compound	symmetry	system	theory	remark	result
LiBaGa$_2$AlN$_4$	#87	-	PBEsol, at the ground state's structure	-	estimated depth of Ce³⁺'s 5d level below the conduction band 0.64 eV
Ni3N	P6322	+1% uniaxial strain along [1-100]	PBEsol+DMFT	-	calculated band gap 0.00 eV
Ni$_2$GaTe$_3$	#164	-	r²SCAN+rVV10	-	colour CIELAB (L*) 82; colour CIELAB (a*) 0.00; colour CIELAB (b*) 7; colour CIELAB (C*) 7
InCl	Cmcm	-	r²SCAN+rVV10	-	bulk modulus 21 GPa
Y$_2$Co$_3$Ga	#194	-	r²SCAN+SOC	-	magnetic anisotropy constant -0.35 MJ/m³; magnetic anisotropy energy -0.072 meV per magnetic atom; spin magnetisation 0.46 T
YOsGe3	I4mm	-	PET-OMat-S (machine-learned potential)	-	bulk modulus 103 GPa
RbTaF$_3$	#221	-	r²SCAN+D3(BJ)	doubtful: the cells may be in different spin or electronic states, so their differences needn't come from the stated change	energy of formation -2.02 eV/atom
In$_3$GaP$_2$Sb$_2$	#8	at 2 GPa	DFT (LDA)	-	volume 26.7 Å³/atom
Mg$_3$PN	#11	-	DFT-r2SCAN	-	electron density of states mass 0.27 m_e; effective density of conduction states at 300 K 3.6e+18 per cm³; distance to the next conduction band 0.59 eV; hole mass 1.1 m_e; hole density of states mass 2.3 m_e; effective density of valence states at 300 K 8.7e+19 per cm³
Tb$_2$FeSi$_2$	#12	-	DFT-r2SCAN	-	mean spins within spheres (Fe) 2.42 μB
AgGaAl$_2$	#166	-	DFT-r2SCAN	-	width of hyperbolic range 0.00 eV; mean interband ε2 from 800 to 2500 nm 49
RbIBr	Cm	-	DFT-r2SCAN	-	energy of formation -1.39 eV/atom
Sr$_2$HfPt$_4$Ga$_3$	#115	-	PBEsol+SOC	-	density of states within about 0.2 eV of the Fermi level 0.510 states/eV per atom
cubic magnesium sulfide (100) grown on tetragonal barium tungstate (001)	-	-	r²SCAN+rVV10 with HSE06 band edges	-	valence offset (film less substrate) 2.86 eV; conduction offset (film less substrate) 0.48 eV
Ba$_2$Sr$_2$CaTi$_5$O$_{15}$	#6	-	DFT-r2SCAN	-	electron Frohlich coupling 2.39; electron polaron binding 188 meV; mean longitudinal polar phonon 78 meV
Te$_2$SeO$_7$	#31	-	DFT-HSE06	-	calculated least direct gap 4.70 eV